HSE12s predicts that CoIr₃ (space group Pm3̄m) (remark: doubtful: a missing or small moment may come from starting with too little spin, or none) has a lowest optical phonon frequency at Γ (imaginary shown as negative) of 83.59 cm⁻¹. r²SCAN gives La₂Y₂PSbBi₂ (space group P2/m) (+1.2% equibiaxial strain in (100)) a lowest optical phonon frequency at Γ (imaginary shown as negative) of 54.55 cm⁻¹. r²SCAN predicts that Cd2Pb2AsP2Sb (space group C2) has a lowest optical phonon frequency at Γ (imaginary shown as negative) of 39.72 cm⁻¹. rVV10 gives P (space group R-3m) a lowest optical phonon frequency at Γ (imaginary shown as negative) of 29.96 cm⁻¹.